According to r²SCAN, BiCuSr2 (Fm-3m, #225) has a cell volume of 500.8 Å³, a number of atoms in the cell of 16 and a volume per atom of 31.30 Å³.